Simulation summary

Calculations on monoclinic BaCa₂MnCl₈ (P2/m) with r2SCAN+U+rVV10 yield a barium 5p occupation number per atom of 6.0, a centroid of the occupied Ba 5p PDOS (E_VBM = 0) of -10.99 eV, a manganese 3d occupation number per atom of 5.2, a centroid of the occupied Mn 3d PDOS (E_VBM = 0) of -2.59 eV, a chlorine 3p occupation number per atom of 5.8 and a centroid of the occupied Cl 3p PDOS (E_VBM = 0) of -1.86 eV.
Calculations on Sr2Ag4In3Sn (P-4m2) with r2SCAN yield a tin 5s occupation number per atom of 1.6, a band center ε_5s − E_F of occupied Sn states of -7.26 eV, a tin 5p occupation number per atom of 3.1 and a band center ε_5p − E_F of occupied Sn states of -2.60 eV.
With r2SCAN, we obtain for CaZr(PO4)2 (C2/m) a zirconium 4d occupation number per atom of 1.7, a centroid of the occupied Zr 4d PDOS (E_VBM = 0) of -4.21 eV, a phosphorus 3p occupation number per atom of 1.0, a centroid of the occupied P 3p PDOS (E_VBM = 0) of -5.03 eV, an oxygen 2p occupation number per atom of 5.0 and a centroid of the occupied O 2p PDOS (E_VBM = 0) of -2.80 eV.
With r2SCAN, we obtain for rhombohedral Ca₃Rh₇Zn₂ (R3̄m) a rhodium 4d occupation number per atom of 8.5, a band center ε_4d − E_F of occupied Rh states of -2.17 eV, a zinc 3d occupation number per atom of 10 and a band center ε_3d − E_F of occupied Zn states of -7.05 eV.
Calculations on monoclinic Na₃TlPa₂Te₆ (C2/m) with r2SCAN+rVV10 yield a tellurium 5s occupation number per atom of 1.7, a centroid of the occupied Te 5s PDOS (E_VBM = 0) of -10.75 eV, a tellurium 5p occupation number per atom of 4.6 and a centroid of the occupied Te 5p PDOS (E_VBM = 0) of -2.30 eV.
Calculations on cubic Cr₃Ni (Pm3̄n) with r2SCAN yield a chromium 3d occupation number per atom of 5.1, a band center ε_3d − E_F of occupied Cr states of -2.27 eV, a nickel 3d occupation number per atom of 8.8 and a band center ε_3d − E_F of occupied Ni states of -2.29 eV.
Calculations on monoclinic C₈H₁₂N₆NiO₆ (P2₁/c) with r2SCAN+rVV10 yield a nitrogen 2p occupation number per atom of 3.4, a centroid of the occupied N 2p PDOS (E_VBM = 0) of -5.55 eV, a hydrogen 1s occupation number per atom of 0.6 and a centroid of the occupied H 1s PDOS (E_VBM = 0) of -7.08 eV.
Calculations on orthorhombic Li₂PbGeO₄ (Pmn2₁) with r2SCAN yield a germanium 4p occupation number per atom of 1.0, a centroid of the occupied Ge 4p PDOS (E_VBM = 0) of -4.16 eV, an oxygen 2p occupation number per atom of 5.1 and a centroid of the occupied O 2p PDOS (E_VBM = 0) of -2.58 eV.
Calculations on t-LaNbO₄ with r2SCAN yield an oxygen 2p occupation number per atom of 4.8 and a centroid of the occupied O 2p PDOS (E_VBM = 0) of -1.77 eV.
With r2SCAN+rVV10, we obtain for K3AuS13 (P2/c) a potassium 3p occupation number per atom of 6.0, a centroid of the occupied K 3p PDOS (E_VBM = 0) of -13.23 eV, a gold 5d occupation number per atom of 9.3, a centroid of the occupied Au 5d PDOS (E_VBM = 0) of -4.71 eV, a sulfur 3p occupation number per atom of 4.3 and a centroid of the occupied S 3p PDOS (E_VBM = 0) of -3.48 eV.
Calculations on monoclinic KAc₂NbO₆ (C2/m) with r2SCAN yield a potassium 3p occupation number per atom of 5.9, a centroid of the occupied K 3p PDOS (E_VBM = 0) of -12.36 eV, an actinium 6d occupation number per atom of 1.1, a centroid of the occupied Ac 6d PDOS (E_VBM = 0) of -2.00 eV, an actinium 5f occupation number per atom of 0.4 and a centroid of the occupied Ac 5f PDOS (E_VBM = 0) of -1.36 eV.
With r2SCAN, we obtain for orthorhombic EuAgTiO₄ (Pbcm) a silver 4d occupation number per atom of 9.9, a band center ε_4d − E_F of occupied Ag states of -2.17 eV, a europium 5d occupation number per atom of 1.2, a band center ε_5d − E_F of occupied Eu states of -2.99 eV, a europium 4f occupation number per atom of 6.2 and a band center ε_4f − E_F of occupied Eu states of -1.29 eV.